DFT results

r2SCAN+rVV10 gives RbAuTe in P63/mmc a cell volume V (Z = 2) of 196.7 Å³.

MACE-MPA-0+D3(BJ) (machine-learned potential) predicts that trigonal Ga2InSb3 in P3m1 has a conventional cell volume (12 atoms) of 367.5 Å³.

r2SCAN+rVV10 gives Si3BP5 in P-3m1 a unit-cell volume of 1310 Å³ and a number of formula units Z of 8.

r2SCAN+SOC gives KLiTe in Pnma a cell volume (Z = 4) of 349.8 Å³.

r2SCAN+rVV10 gives AcTe2S in Cmcm a unit cell volume (Z = 4) of 484.5 Å³.

HSE06 predicts that monoclinic As2La3 in C2/m has a unit-cell volume (10 atoms) of 338.0 Å³.

r2SCAN gives tetragonal IrO2 in P4_2/mnm a conventional cell volume (Z = 2) of 63.66 Å³.

r2SCAN predicts that Na2HgS2 in Cmce has a conventional cell volume (Z = 4) of 507.4 Å³ and a volume per atom of 25.37 Å³.

r2SCAN+U predicts that monoclinic PbCo2(HPO4)(PO4)(OH)·H2O in P2_1/m has a volume of the conventional unit cell (38 atoms) of 383.0 Å³.

r2SCAN gives Ba4SrBi3O12 in Im-3m a volume of the unit cell of 665.2 Å³ and a number of formula units Z of 2.

r2SCAN+D3 predicts that monoclinic Cu2O2Pb in C2/c has a unit cell volume of 292.6 Å³ and a number of atoms in the cell of 20.

r2SCAN gives Nb2B5 in C2/c a unit-cell volume of 498.4 Å³ and a number of formula units Z of 8.

r2SCAN gives orthorhombic As4In5Sb in Imm2 a unit cell volume (20 atoms) of 595.2 Å³.

r2SCAN gives tetragonal As3HfSc2 in I4/mmm a cell volume V of 241.4 Å³ and a number of formula units Z of 2.

PBEsol predicts that KV2Br2Cl4 in C2 has a unit-cell volume (18 atoms) of 485.0 Å³ and a volume per atom of 26.95 Å³.

r2SCAN predicts that Ba2Sr4Y3W6N18 in C2/m has a conventional cell volume (Z = 2) of 953.7 Å³.

PBE gives C16 Zr2Ni in I4/mcm a unit cell volume (12 atoms) of 221.2 Å³.

HSE06 gives MoOs3 in Pmmn a unit-cell volume of 113.3 Å³, a number of formula units Z of 2 and a volume per atom of 14.16 Å³.

HSE06+D3 gives In2S3 in Cc a unit cell volume (Z = 4) of 500.0 Å³.

HSE06 gives monoclinic Al2SSe in P2/m a unit-cell volume of 200.9 Å³ and a number of atoms in the cell of 8.

HISS gives Y2Mn2CoCuGe4 in C222 a unit cell volume (20 atoms) of 357.5 Å³.

GFN1-xTB (tight binding) gives rhombohedral AlP in R-3m a volume of the unit cell (hexagonal axes, Z = 6) of 273.4 Å³ and a volume per atom of 22.79 Å³.

PBEsol gives CaLaAgSSe2 in Cmcm a cell volume V (24 atoms) of 579.0 Å³ and a volume per atom of 24.12 Å³.

r2SCAN+rVV10 gives Cs3InI4 in Cmmm a volume of the conventional unit cell (16 atoms) of 839.4 Å³.

r2SCAN+rVV10 predicts that TlIn5Se7 in P21/m has a volume of the unit cell of 676.0 Å³, a number of atoms in the cell of 26 and a volume per atom of 26.00 Å³.

PBEsol predicts that Ca2SnGeN4 in I-4 has a unit cell volume of 228.2 Å³ and a number of atoms in the cell of 16.

PET-OMAD-S (machine-learned potential) predicts that AlBAs2 in P-4m2 has a unit cell volume of 72.18 Å³ and a number of formula units Z of 1.

r2SCAN predicts that NiGe in Pm-3m has a cell volume V (Z = 1) of 25.28 Å³ and a volume per atom of 12.64 Å³.

SCAN predicts that tetragonal AsBInSb in P4/mmm has a cell volume (Z = 1) of 81.33 Å³.

MACE-MPA-0 (machine-learned potential) gives monoclinic Bi2O8WZr in C2 a unit cell volume of 335.2 Å³ and a number of atoms in the cell of 24.

rev-vdW-DF2 predicts that rock-salt NZr in Fm-3m has a unit cell volume of 96.07 Å³ and a number of formula units Z of 4.

PBEsol predicts that tetragonal NiPd2Zn in P4/mmm has a cell volume of 52.30 Å³, a number of atoms in the cell of 4 and a volume per atom of 13.08 Å³.